First-principles data

Within r2SCAN+rVV10, SnHPO3 (space group Cc) is found to have an effective mass of holes in the b direction of 0.71 mₑ, an effective hole mass along the ab-plane normal of 1.4 mₑ and a m_h* (∥ a) of 6.4 mₑ.
Within r2SCAN+rVV10, LaIn₂AlS₆ (space group C2/c, No. 15) is found to have an effective hole mass along a direction tilted 12° from the normal to the b–c plane of 0.84 mₑ, an effective mass of holes in the b direction of 2.2 mₑ and a hole band mass in a direction inclined at 12° to [001] of 3.1 mₑ.
Sr₂GeAsN (space group P2₁/m, No. 11) was studied in DFT-r2SCAN, where its effective mass of holes in the b direction equals 0.29 mₑ, its hole effective mass m_h* at 3° from [100] equals 0.86 mₑ and its hole effective mass at 3 degrees from the direction perpendicular to the ab plane equals 2.9 mₑ.
Within DFT-r2SCAN, NASICON-type lithium zirconium phosphate (space group R-3c, No. 167) is found to have a hole effective mass in the ab plane of 1.6 mₑ and a hole effective mass along the c axis of 9.2 mₑ.
PZT 20/80 (space group Cmm2, No. 35) was studied in DFT-r2SCAN, where its m_h* (∥ a) equals 0.46 mₑ, its effective mass of holes in the b direction equals 0.50 mₑ and its hole effective mass along the c axis equals 1.1 mₑ.
Ta3Ni5Sb5 (space group C2) was studied in DFT-r2SCAN, where its effective mass of holes in the b direction equals 0.72 mₑ, its hole band mass in a direction inclined at 18° to [001] equals 1.2 mₑ and its effective hole mass along a direction tilted 18° from the normal to the b–c plane equals 4.9 mₑ.
Cs₃ThF₇ (space group Cm, No. 8) was studied in DFT-r2SCAN, where its m_h* at 10° from [101] equals 17 mₑ and its effective mass of holes in the b direction equals 39 mₑ.
3R beta-copper thiocyanate was studied in DFT-r2SCAN, where its hole effective mass in the ab plane equals 0.86 mₑ and its hole effective mass along the c axis equals 0.88 mₑ.
Within DFT-r2SCAN, NpZn3As3 (space group R-3) is found to have a hole effective mass in the ab plane of 0.42 mₑ and a hole effective mass along the c axis of 0.27 mₑ.
Within DFT-r2SCAN, Li₃Ca₂TaSe₆ (space group C2/m, No. 12) is found to have a hole effective mass at 4 degrees from the direction perpendicular to the ab plane of 0.30 mₑ, an effective mass of holes in the b direction of 2.0 mₑ and a hole effective mass m_h* at 4° from [100] of 2.2 mₑ.
C₅H₃N₃O₂ (space group P2₁/c, No. 14) was studied in r2SCAN+rVV10, where its hole band mass in a direction inclined at 2° to [001] equals 1.7 mₑ, its effective hole mass along a direction tilted 2° from the normal to the b–c plane equals 6.8 mₑ and its effective mass of holes in the b direction equals 7.0 mₑ.
MgV₄O₁₀ (space group Pmm2, No. 25) was studied in r2SCAN+U, where its m_h* (∥ a) equals 3.4 mₑ and its effective mass of holes in the b direction equals 47 mₑ.